Calculated properties

WPt2 (C2/m); LDA (VWN); density of states within about 0.4 eV of the Fermi energy: 0.523 states/eV per atom
hexagonal Al2C (P63/mmc), Zn-for-Al substitution (ZnAl), 1 of 36 replaced; r2SCAN+SOC; density of states within about 0.4 eV of the Fermi energy: 0.078 states/eV per atom